In2NAs (P3m1) was studied in PET-OMAD-S (machine-learned potential), where its cell volume V (4 atoms) equals 85.48 Å³.
Within r2SCAN+U+rVV10, Sn₃VO₅ (P2₁/c) is found to have a cell volume V (72 atoms) of 1110 Å³.
Within r2SCAN+rVV10, Rb₈I₃BrCl₄ (R3̄m) is found to have a cell volume V (hexagonal axes) of 1942 Å³ and a number of formula units Z of 3.
Within PET-OMat-S (machine-learned potential), GaAl₂ (P3̄m1) is found to have a cell volume V of 51.29 Å³, a number of atoms in the cell of 3 and a volume per atom of 17.10 Å³.
Ba2TaSnO6 (Fm-3m) was studied in PBEsol, where its cell volume V (40 atoms) equals 596.8 Å³.
Within PBEsol, BaCu3InS4 (Ama2) is found to have a cell volume V of 736.9 Å³, a number of formula units Z of 4 and a volume per atom of 20.47 Å³.
Y₂Pd₉Te (P4/mmm) was studied in r²SCAN, where its cell volume V equals 203.9 Å³, its number of atoms in the cell equals 12 and its volume per atom equals 16.99 Å³.
Sr₃SnCl₈ (I4/mmm) was studied in r2SCAN+rVV10, where its cell volume V equals 664.8 Å³ and its number of formula units Z equals 2.
silver tetraiodozincate (P4̄2m) was studied in WC, where its cell volume V (Z = 1) equals 243.1 Å³.
TaAu₅ (C2/m) was studied in MS1, where its cell volume V (Z = 2) equals 204.1 Å³.
Within PBEsol, 6H-Ba₄Ta₂O₉ (P6₃/m) is found to have a cell volume V (Z = 2) of 520.9 Å³.
B2 TiRu (Pm-3m) was studied in PBE, where its cell volume V (2 atoms) equals 29.21 Å³.
TaPbS₂ (P6₃/mmc) was studied in r²SCAN, where its cell volume V equals 175.7 Å³, its number of atoms in the cell equals 8 and its volume per atom equals 21.97 Å³.
C₁₁H₁₄ClNOS (P2₁) was studied in r2SCAN+rVV10, where its cell volume V (Z = 2) equals 574.2 Å³.
PbGe₃STeSe₂ (Pm) was studied in rev-vdW-DF2, where its cell volume V (Z = 1) equals 203.2 Å³.
Within r²SCAN, Pd₆InAs (P4/mmm) is found to have a cell volume V (Z = 1) of 124.0 Å³.
Within r²SCAN, Mg₂NiPd (Fm3̄m) is found to have a cell volume V of 236.1 Å³ and a number of formula units Z of 4.
Within PBE, Ba₃Mg₂ZnB₃O₉F₃ (R3) is found to have a cell volume V (hexagonal axes, Z = 3) of 879.3 Å³.
WCo₇Rh (Imm2) was studied in r²SCAN, where its cell volume V (Z = 2) equals 210.0 Å³.
Within r²SCAN, Li₃Nd₂LuSe₂S₄ (P3̄m1) is found to have a cell volume V of 266.5 Å³ and a number of atoms in the cell of 12.
Ba4SnO6 (R-3c) was studied in HSEsol, where its cell volume V (hexagonal axes) equals 1152 Å³ and its number of formula units Z equals 6.
Within MACE-MPA-0 (machine-learned potential), Zn₅Se₄Te (I4̄m2) is found to have a cell volume V of 498.3 Å³ and a number of formula units Z of 2.
beryllium carbonate (P3₁21) was studied in PBE, where its cell volume V equals 135.4 Å³ and its number of atoms in the cell equals 15.
ScPd5Se (P4/mmm) was studied in r²SCAN, where its cell volume V equals 115.0 Å³, its number of atoms in the cell equals 7 and its volume per atom equals 16.43 Å³.
Within r²SCAN, Sc₂Ir (I4/mcm) is found to have a cell volume V of 241.0 Å³ and a number of atoms in the cell of 12.
Within r²SCAN, Y2ScCu2AgO6 (C2) is found to have a cell volume V (Z = 2) of 355.2 Å³.
Within PET-OMAD-S (machine-learned potential), zinc-blende gallium bismuthide is found to have a cell volume V of 253.2 Å³ and a number of atoms in the cell of 8.
Within LDA, RuCuAl₆ (P6̄m2) is found to have a cell volume V of 118.2 Å³ and a number of atoms in the cell of 8.
Within PET-OMat-S (machine-learned potential), AuCd₂InSe₄ (Cm) is found to have a cell volume V (Z = 2) of 471.0 Å³.
RhPt2Zn (I-4m2) was studied in HSE03, where its cell volume V (Z = 2) equals 115.4 Å³ and its volume per atom equals 14.43 Å³.
Within N12, TiCoGe (Pnma) is found to have a cell volume V of 159.3 Å³ and a number of formula units Z of 4.
Within r2SCAN+D3(BJ)-ATM, RbSc2F7 (Cmmm) is found to have a cell volume V of 284.0 Å³ and a number of atoms in the cell of 20.